First-principles data

compound  space group  system  method  result
SeS3  P1  -  rVV10  volume 25.8 Å³/atom
BCs2KP2  C2/m, No. 12  -  r²SCAN+rVV10  energy above hull 14 meV/atom; cohesive energy 3.21 eV/atom; density 3.02 g/cm³
Ti2Ni2Cu2GaAl  P-4m2  -  r²SCAN  states at the Fermi level 0.43 per eV per atom
Ba3O7Sn2  I4/mmm, No. 139  T = 300 K  r²SCAN  frequency below which heat is carried in 100 nm grains (50%) 84 cm-1; frequency below which heat is carried in 100 nm grains (90%) 299 cm-1
Mn2SSe3  Pm, No. 6  -  r²SCAN with spin–orbit coupling  orbital moments (spins along b, S) 0.002 μB
Li7O6Ta  R3, No. 146  native O interstitial  r²SCAN with HSE06 band edges  transition level above valence band (+2/+1) 0.78 eV; transition level below conduction band (+2/+1) 5.32 eV; transition level above valence band (+1/0) 0.98 eV; transition level below conduction band (+1/0) 5.12 eV; transition level above valence band (0/-1) 3.16 eV; transition level below conduction band (0/-1) 2.94 eV
Mo6Ta  I4/mmm, No. 139  -  HISS  density of states within about 0.2 eV of the Fermi level 0.257 states/eV per atom
ScNiCuSi2  I-4m2  -  r²SCAN  volume 14.1 Å³/atom
Y3Ni8  Im-3m  (310) surface  r²SCAN  surface energy 1.74 J/m2
C14H18Cl2N2S2  P21/c, No. 14  -  HSE  calculated least direct gap 3.25 eV; calculated band gap with spin-orbit coupling 3.19 eV
InSbSe3  Pnma, No. 62  -  G0W0 from r²SCAN, with spin-orbit coupling where it matters, averaged at 300 K, over all directions  mean electron mass by G0W0 0.384 mₑ
Ga(IO3)3  P63  at 600 K  r²SCAN  median free path (heat carriers) 9.6 nm; median speed (heat carriers) 1.9 km/s; median lifetime (heat carriers) 4.6 ps